Computed values

Nd2Rh2In (P4/mbm, No. 127) / DFT (r2SCAN) / colour parameter L*: 80 / a* coordinate in CIELAB color space: -2 / CIE 1976 b* coordinate: 4 / CIELAB chroma C*: 4
Sr2In2Al (C2/m) / DFT (r2SCAN) / colour parameter L*: 79 / a* coordinate in CIELAB color space: -3 / CIE 1976 b* coordinate: -1 / CIELAB chroma C*: 3
Ba2TbReO6 (Fm-3m, No. 225) / DFT (r2SCAN) / colour parameter L*: 37 / a* coordinate in CIELAB color space: -4 / CIE 1976 b* coordinate: -12 / CIELAB chroma C*: 12
Ac2Al3Si (Pmm2) / DFT (r2SCAN) / colour parameter L*: 75 / a* coordinate in CIELAB color space: 3 / CIE 1976 b* coordinate: 0.00 / CIELAB chroma C*: 3
SrCa3Pd (Amm2, No. 38) / DFT (r2SCAN) / colour parameter L*: 85 / a* coordinate in CIELAB color space: 0.00 / CIE 1976 b* coordinate: 14 / CIELAB chroma C*: 14
BaRuIrB2 (I-4m2) / DFT (r2SCAN) / colour parameter L*: 66 / a* coordinate in CIELAB color space: -3 / CIE 1976 b* coordinate: 3 / CIELAB chroma C*: 4
Pd8SbTe2 (C2/m) / DFT (r2SCAN) / colour parameter L*: 77 / a* coordinate in CIELAB color space: 2 / CIE 1976 b* coordinate: 6 / CIELAB chroma C*: 6
Pd4Zn3Si (I4/mmm, No. 139) / DFT (r2SCAN) / colour parameter L*: 78 / a* coordinate in CIELAB color space: 8 / CIE 1976 b* coordinate: 21 / CIELAB chroma C*: 22